Calculated properties

Compound; Space group; Method; Result
tetragonal Ge2Ir2Sm; P4/nmm; r²SCAN; "states at the Fermi level per eV per atom of its element (Sm 5d) 0.64; states at the Fermi level per eV per atom of its element (Ir 5d) 0.42; states at the Fermi level per eV per atom of its element (Ge 4s) 0.039; states at the Fermi level per eV per atom of its element (Ge 4p) 0.32"
cubic InMg3Se4; P-43m; r2SCAN+rVV10; "states at the Fermi level per eV per atom of its element (In 5s) 0.94; states at the Fermi level per eV per atom of its element (In 5p) 0.086; states at the Fermi level per eV per atom of its element (Se 4p) 0.26"